First-principles data

r²SCAN predicts that Ca5InAl5 (#187) has a Re ε_r at 633 nm wavelength of -3.6 and an ε_2 at 633 nm of 17.